Simulation summary

When RbCaCO₃F (P6̄m2, #187) is calculated with DFT (PBEsol), the K_0 is 56 GPa.